DFT results

Crystal & Method & Remark & ε$_{s}$ \\
\hline
amorphous 62.4HfO$_{2}$–15.3Sc$_{2}$O$_{3}$–12.1Ta$_{2}$O$_{5}$–10.2MgO (mol%) & r2SCAN meta-GGA & a learned potential made the glass & 18.541 \\
amorphous 39.7Al$_{2}$O$_{3}$–52.9SiO$_{2}$–7.4La$_{2}$O$_{3}$ (mol%) & r2SCAN meta-GGA & a learned potential made the glass & 8.061 \\
amorphous 43.4ZnO–42.3SnO$_{2}$–14.3In$_{2}$O$_{3}$ (mol%) & r2SCAN meta-GGA & a learned potential made the glass & 15.794 \\
amorphous Sb$_{19}$Ge$_{12}$Se$_{69}$ & r2SCAN meta-GGA & a learned potential made the glass & 14.841 \\
amorphous 38Ta$_{2}$O$_{5}$–39.4SiO$_{2}$–8Al$_{2}$O$_{3}$–14.6ZrO$_{2}$ (mol%) & r2SCAN meta-GGA & a learned potential made the glass & 11.7 \\
amorphous Sb$_{39}$Si$_{21}$Te$_{40}$ & r2SCAN meta-GGA & a learned potential made the glass & 28.9 \\
amorphous Si$_{36}$Ge$_{8}$Se$_{56}$ & r2SCAN meta-GGA & a learned potential made the glass & 7.675 \\
amorphous Ge$_{35}$As$_{24}$Se$_{41}$ & r2SCAN meta-GGA & a learned potential made the glass & 14.857 \\
amorphous Hf$_{0.94}$Si$_{0.06}$ON$_{0.667}$ & r2SCAN meta-GGA & a learned potential made the glass & 21.752 \\
amorphous Ta60Al24Ge16 oxide & r2SCAN meta-GGA & a learned potential made the glass & 14.763 \\
amorphous As$_{44}$Ge$_{26}$Te$_{21}$Se$_{9}$ & r2SCAN meta-GGA & a learned potential made the glass & 18.477 \\
amorphous Si$_{0.79}$B$_{0.21}$O$_{1.286}$N$_{0.406}$ & r2SCAN meta-GGA & a learned potential made the glass & 4.368 \\
amorphous 60TiO$_{2}$–28ZrO$_{2}$–12MgO (mol%) & r2SCAN meta-GGA & a learned potential made the glass & 24.861 \\
amorphous La78Ti22 oxide & r2SCAN meta-GGA & a learned potential made the glass & 24.057 \\
amorphous 27.4Al$_{2}$O$_{3}$–36.9ZrO$_{2}$–35.7HfO$_{2}$ (mol%) & r2SCAN meta-GGA & a learned potential made the glass & 14.385 \\